Er₂Fe₂Sn in P4/mbm, no. 127 by GGA-PBE → cell volume (10 atoms) 202.1 Å³
PbTi2O5 in C2 by optPBE-vdW → cell volume (48 atoms) 612.1 Å³, volume per atom 12.75 Å³
MgNiGe in P4/nmm by GGA-PBEsol → cell volume 92.82 Å³, number of atoms in the cell 6, volume per atom 15.47 Å³
gamma-TiCu in P4/nmm by EAM (force field) → cell volume (4 atoms) 59.39 Å³
β-As2Te3 in R-3m by LDA → cell volume (hexagonal axes) 395.4 Å³, number of formula units Z 3, volume per atom 26.36 Å³
Nb3CoIr2Al6 in Cmmm by r²SCAN → cell volume 352.6 Å³, number of atoms in the cell 24
NiCu in Cmmm by GGA-PBEsol → cell volume (Z = 2) 43.42 Å³
Na2CuCaYS4 in P-42m by GGA-PBEsol → cell volume 221.7 Å³, number of formula units Z 1, volume per atom 24.64 Å³
tugarinovite (MoO₂) by r²SCAN → cell volume (Z = 4) 131.4 Å³
MgCo₆Ge₆ in P6/mmm, no. 191 by r²SCAN → cell volume (Z = 1) 166.1 Å³
Mg₃In₂I₈ in C2/m, no. 12 by r2SCAN+rVV10 → cell volume (26 atoms) 1004 Å³
EuMg2Bi2 in P-3m1 by GGA-PBEsol → cell volume 150.3 Å³, number of formula units Z 1
CsBiGeS₄ in P2₁/c, no. 14 by GGA-PBEsol → cell volume 784.8 Å³, number of formula units Z 4, volume per atom 28.03 Å³
AgAlS₂ in P3m1, no. 156 by PET-OMat-S (machine-learned potential) → cell volume (4 atoms) 74.83 Å³
Cs₄BaSr₃As₄O₁₂ in P3, no. 143 by r²SCAN → cell volume 505.9 Å³, number of formula units Z 1, volume per atom 21.08 Å³
LiCdZn₇GaSe₈S₂ in P2/m, no. 10 by r2SCAN+rVV10 → cell volume 901.6 Å³, number of formula units Z 2
CoPS₃ in C2/m, no. 12 by rev-vdW-DF2 → cell volume (Z = 4) 346.1 Å³
Pd₃AgTe in P2₁/m, no. 11 by PET-OMat-S (machine-learned potential) → cell volume (Z = 2) 175.3 Å³, volume per atom 17.53 Å³
Mg₄VO₅ in R-3m, no. 166 by r²SCAN → cell volume (hexagonal axes, Z = 3) 281.7 Å³
SnS in P-6m2, no. 187 by GGA-PBEsol → cell volume 46.30 Å³, number of formula units Z 1
rutile-type IrO₂ by GGA-PBEsol → cell volume 63.06 Å³, number of formula units Z 2, volume per atom 10.51 Å³
Pt6PbSb in P4/mmm by GGA-PBE → cell volume 138.3 Å³, number of formula units Z 1
Ba4P2O in Cmce by r2SCAN+rVV10 → cell volume (Z = 4) 878.9 Å³
CsPt₂ in Fd-3m, no. 227 by GGA-PBE → cell volume 538.3 Å³, number of formula units Z 8
Fe₆AsP₂ in P-6, no. 174 by PET-OMat-S (machine-learned potential) → cell volume 103.0 Å³, number of atoms in the cell 9, volume per atom 11.45 Å³
Pt₂CuGa in P4/mmm, no. 123 by HSE → cell volume 56.05 Å³, number of formula units Z 1, volume per atom 14.01 Å³
In₂Al₃P₃Sb₂ in R3m, no. 160 by r²SCAN → cell volume (hexagonal axes) 777.6 Å³, number of formula units Z 3
MoIrCuAl5 in P3m1 by TM → cell volume 119.8 Å³, number of atoms in the cell 8
GaN in P6₃/mmc, no. 194 by LDA → cell volume 61.14 Å³, number of formula units Z 2
Al₄PN₃ in P-43m, no. 215 by PET-MAD-S 1.6 (machine-learned potential) → cell volume 100.8 Å³, number of atoms in the cell 8
Cs₂NaPuAt₆ in Fm-3m, no. 225 by r2SCAN+rVV10 → cell volume 1980 Å³, number of atoms in the cell 40
TbAg2Si2 in I4/mmm by GGA-PBEsol → cell volume 179.2 Å³, number of atoms in the cell 10